compound, symmetry, theory, result
CoCuNb, #194, r²SCAN+rVV10, unit cell volume 78.41 Å³; number of atoms in the cell 6
Sr3HfGeO7, I4mm, MACE-MPA-0+D3(BJ) (machine-learned potential), unit cell volume (24 atoms) 326.7 Å³
Ga4Sr3, #71, vdW-DF3-opt2, unit cell volume (14 atoms) 394.6 Å³
Co2MoRh3, #187, r²SCAN, unit cell volume 79.94 Å³; number of formula units Z 1; volume per atom 13.32 Å³
Ta3SnO6, P63/mcm, GGA-PBEsol, unit cell volume (20 atoms) 279.2 Å³
Zn(NH3)2Cl, C2/c, r²SCAN+rVV10, unit cell volume 468.0 Å³; number of formula units Z 4
HfTiN, P3m1, MS2, unit cell volume 41.59 Å³; number of atoms in the cell 3; volume per atom 13.86 Å³
AsSe2, #5, r²SCAN+D4, unit cell volume (24 atoms) 647.5 Å³
Mg5O6Zn, #65, optB88-vdW, unit cell volume (24 atoms) 234.4 Å³
gallium arsenide, #194, GFN1-xTB (tight binding), unit cell volume (4 atoms) 79.23 Å³; volume per atom 19.81 Å³
PbS3V, #221, SCAN, unit cell volume (5 atoms) 99.79 Å³
Co2TaZr, #11, GGA-PBEsol, unit cell volume 117.8 Å³; number of atoms in the cell 8; volume per atom 14.72 Å³